Br5K3Mn (I4/mcm) by r2SCAN+U+rVV10 -> largest sphere-integrated spin magnetic moment 4.39 Bohr magnetons
CoMn2NPt (P4/mmm) by r²SCAN -> largest sphere-integrated spin magnetic moment 3.22 Bohr magnetons
Br6CdFe2I2 (P-3) by r2SCAN+U+rVV10 -> largest sphere-integrated spin magnetic moment 3.83 Bohr magnetons
CrGa6La2 (Fm-3m) by r²SCAN -> largest sphere-integrated spin magnetic moment 3.14 Bohr magnetons
Cr2Pd9Pt (P4/mmm) by r²SCAN -> largest sphere-integrated spin magnetic moment 3.31 Bohr magnetons
Na3Pu2ScTe6 (C2/m) by r2SCAN+rVV10 -> largest sphere-integrated spin magnetic moment 4.96 Bohr magnetons
RbKCoO3 (P21/m) by r2SCAN+U -> largest sphere-integrated spin magnetic moment 2.12 Bohr magnetons
As2Co2Th (P4/nmm) by r²SCAN -> largest sphere-integrated spin magnetic moment 1.02 Bohr magnetons
Li2GeVO5 (P4/nmm) by r2SCAN+U -> largest sphere-integrated spin magnetic moment 0.71 Bohr magnetons
Ba2F8Rh (C2/m) by r²SCAN -> largest sphere-integrated spin magnetic moment 0.57 Bohr magnetons
gadolinium (Cmme) by r²SCAN -> largest sphere-integrated spin magnetic moment 7.73 Bohr magnetons [lab value: Gd (phase not stated): ordered moment 7 μB (for Gd, 4.2 K, neutron diffraction)]
Br4INaU (C2/m) by r2SCAN+U -> largest sphere-integrated spin magnetic moment 1.95 Bohr magnetons
Li3Gd(BO3)2 (P21/c) by r²SCAN -> largest sphere-integrated spin magnetic moment 6.87 Bohr magnetons, altermagnetic stabilisation energy, min E_other − min E_AM -0.2 meV per magnetic atom
F8MnY2 (C2/m) by r2SCAN+U -> largest sphere-integrated spin magnetic moment 4.38 Bohr magnetons
FeGaHfRh (F-43m) by r²SCAN -> largest sphere-integrated spin magnetic moment 1.08 Bohr magnetons
Mn3Ni4Zr2 (C2/m) by r²SCAN -> largest sphere-integrated spin magnetic moment 3.11 Bohr magnetons